Computed values

[r²SCAN] Sc5Ag [P4/mmm, #123]: unit-cell volume (6 atoms) = 140.1 Å³, volume per atom = 23.35 Å³
[r²SCAN+rVV10] CuCd2GaSe4 [I-4, #82]: unit cell volume = 395.4 Å³, number of atoms in the cell = 16
[GGA-PBE] hexagonal chromium monohydride: cell volume V (4 atoms) = 26.88 Å³
[r²SCAN] rock-salt NbC [Fm-3m]: unit cell volume = 90.00 Å³, number of atoms in the cell = 8, volume per atom = 11.25 Å³
[r²SCAN] Hf2MnAl [P4/mmm, #123]: unit-cell volume (4 atoms) = 68.16 Å³, volume per atom = 17.04 Å³
[PET-OMat-S (machine-learned potential)] Ni5Al [P4/mmm, #123]: unit cell volume = 67.15 Å³, number of formula units Z = 1
[r²SCAN] Ba2La3Cu4O10 [I4mm]: unit-cell volume (Z = 2) = 570.8 Å³
[HSE] Nb3P2 [P4/mbm, #127]: unit cell volume (Z = 2) = 151.7 Å³, volume per atom = 15.17 Å³
[GGA-PBEsol] tin monosulfide [Pnma, #62]: unit-cell volume (Z = 4) = 187.3 Å³
[PBE+D3(BJ)] In2AlAs2Sb [Imm2, #44]: cell volume = 342.9 Å³, number of atoms in the cell = 12
[r²SCAN+D4] NaV2O4 [C2/c, #15]: volume of the conventional unit cell = 323.1 Å³, number of formula units Z = 4
[r²SCAN] calcium disilicide [I4/mmm, #139]: cell volume (6 atoms) = 144.0 Å³, volume per atom = 24.00 Å³